First-principles data

Task: estimate the r2SCAN meta-GGA result for Y3MgN (Cmmm).
Answer: energy above hull 27 meV/atom, cohesive energy 4.57 eV/atom, states at Fermi level 0.62 per eV per atom, unenhanced Sommerfeld coefficient 7.30 mJ/(mol K²) and density 4.31 g/cm³